Simulation summary

At the r2SCAN level, PbSn(AsO4)2 [C2/m, #12] shows an electron effective mass of 0.49 m_e. At the r²SCAN+rVV10 with HSE06 band edges level, cubic TaC (100) on cubic CaO (100), lattice match 2 (remark: this method failed a lab check: a barrier's change between two metals on one substrate) shows an electron injection barrier of 2.34 eV and a hole injection barrier of 2.97 eV.